Simulation summary

| Compound | Symmetry | Functional | Result |
|---|---|---|---|
| LiDyPdBi | F$\bar{4}$3m | DFT (r2SCAN) | unit cell volume 325.4 Å³; number of atoms in the cell 16 |
| In5N3As2 | C2 | DFT (PBEsol) | unit cell volume 392.2 Å³; number of atoms in the cell 20; volume per atom 19.61 Å³ |
| Zn$_{2}$PbGeP$_{4}$ | I$\bar{4}$ | SevenNet-l3i5+D3(BJ) (machine-learned potential) | unit cell volume 348.6 Å³; number of formula units Z 2 |
| BaPd2Ag4 | I4/mmm | DFT (r2SCAN) | unit cell volume (Z = 2) 280.2 Å³ |
| BaTiAs$_{2}$O$_{8}$ | P$\bar{3}$m1 | DFT (r2SCAN) | unit cell volume 183.8 Å³; number of formula units Z 1 |
| InGa$_{6}$N$_{7}$ | R3m | DFT (PBEsol) | unit cell volume (hexagonal axes, 42 atoms) 500.9 Å³ |
| TiFe$_{4}$Pt | F$\bar{4}$3m | DFT (r2SCAN) | unit cell volume 312.2 Å³; number of atoms in the cell 24; volume per atom 13.01 Å³ |
| gallium selenide | C2/m | r2SCAN+rVV10 | unit cell volume (8 atoms) 198.7 Å³ |
| TiMo | Fd$\bar{3}$m | DFT (r2SCAN) | unit cell volume (16 atoms) 254.1 Å³; volume per atom 15.88 Å³ |
| Sr$_{2}$Li$_{2}$TiSe$_{5}$ | C2/m | SevenNet-l3i5 (machine-learned potential) | unit cell volume 486.8 Å³; number of formula units Z 2 |
| gallium antimonate | P2$_{1}$/c | r2SCAN+rVV10 | unit cell volume 128.8 Å³; number of formula units Z 2 |
| Sr3Ta6Si4O26 | P-62m | DFT (r2SCAN) | unit cell volume 527.3 Å³; number of atoms in the cell 39 |